Computed values

compound & symmetry & functional & σ_abs/V for a small spherical nanoparticle in water at λ = 400–700 nm [μm²/μm³] & σ_abs/V for a small spherical nanoparticle in water at λ = 700–1350 nm [μm²/μm³] \\
\hline
Zr3Cu2AuAl3 & P-62m & r²SCAN & 14 & 4.4 \\